DFT results

With DFT-LDA, we obtain for Pb2Cu2ScCa (space group P-3m1, no. 164) a heat of formation of -0.41 eV per atom.

With r2SCAN meta-GGA, we obtain for CuTa4Ge (space group I422, no. 97) a heat of formation of -0.26 eV per atom.

With r2SCAN meta-GGA, we obtain for ZnCaGe (space group P6_3/mmc, no. 194) an average net Bader charge per Ca atom of 1.42 e, an average net Bader charge per Zn atom of -0.12 e and an average net Bader charge per Ge atom of -1.30 e.

With r2SCAN meta-GGA, we obtain for Ba2Nb6O21Te2 (space group C2/m, no. 12) (remark: has imaginary modes) a minimum phonon frequency (negative if imaginary) of -45 cm^-1, a max. phonon frequency of 963 cm^-1 and a highest longitudinal-optic mode frequency at the Brillouin zone centre of 962 cm^-1.

Calculations on hafnium germanate (HfGeO4) (space group Cm, no. 8) with DFT (PBEsol) (remark: doubtful: two programs disagree under PBEsol) yield a calculated minimum direct band gap of 2.950 eV.

With r2SCAN meta-GGA, we obtain for Pt2Cu5Au2 (space group C2/m) an average net Bader charge per Pt atom of -0.49 e, an average net Bader charge per Cu atom of 0.29 e and an average net Bader charge per Au atom of -0.23 e.

With HSE06 hybrid DFT, we obtain for the (11-23) surface of BiCr3(BO3)4 (space group R32) (ending in half a plane of O over half a plane of Cr, B, 2 O (out of 3 O), half a plane of O, O, half a plane of B, Cr, 2 O, 2 O, B (out of BO) and 2 Cr, from the bulk band edges) a surface electron affinity (EA) of 2.61 eV.

Calculations on WAl2Sr3O9 (space group P-3m1, no. 164) (at 600 kelvin) with r2SCAN meta-GGA yield a cubic anharmonicity of the forces at classical thermal amplitudes as a percentage of the harmonic term of 18, a four-phonon share of heat-carrying phonon scattering in per cent of 13 and a coherence contribution to lattice thermal conductivity in percent of 24.

With r2SCAN meta-GGA, we obtain for a-Si0.59C0.41 (ρ = 2.449 g/cm³) (remark: a learned potential made the glass) a static dielectric constant ε_0 of 15.323.

With HSE06 hybrid DFT, we obtain for the (100) NiInO3 surface (space group Pnma, no. 62) (10.6 Å thick) (remark: doubtful: it includes the strain energy of another functional's geometry) a surface energy per unit area of 1.21 J m⁻².

With HSE06 hybrid DFT, we obtain for KBaRu2O8 (space group C2/m) a maximum absolute site-projected moment within Ru spheres of 0.62 μ_B and a maximum absolute site-projected moment within O spheres of 0.14 μ_B.

With r2SCAN meta-GGA, we obtain for Rb2Se2O7 (space group C2/c, no. 15) a heat of formation of -1.21 eV per atom.